Hf2Zr8Ti [C2/m] by r²SCAN -> states at Fermi level with spin-orbit coupling 1.04 per eV per atom, cohesive energy with spin-orbit coupling 5.50 eV/atom
C15 Cr₂Nb, Sr at the Nb position (SrNb), 1/8 substitution by r2SCAN+SOC -> density of states within about 0.4 eV of the Fermi level 0.919 states/eV per atom